First-principles data

Crystal, Space group, Theory, Result
Ni₂SeTe₂, "P1̄, No. 2", PET-OMat-S (machine-learned potential), cell volume 206.4 Å³; number of formula units Z 2
CaPbSb₂I₄, "P3m1, No. 156", r²SCAN+rVV10, unit cell volume 313.8 Å³; number of atoms in the cell 8